Simulation summary

compound & symmetry & method & calculated least direct gap [eV] \\
\hline
MnAl$_{2}$Cl$_{8}$ & C2/c, #15 & HSE & 5.64 \\